Formula & Space group & Method & Remark & TO phonon at Γ [cm⁻¹] & measured \\
\hline
γ-CuI & F-43m & optB88-vdW & - & 125 & zone-centre TO phonon = 16.6 meV (zincblende, 4 K) \\
1T-zirconium diselenide & #164 & DFT (r2SCAN) & the highest polar mode's & 249 & - \\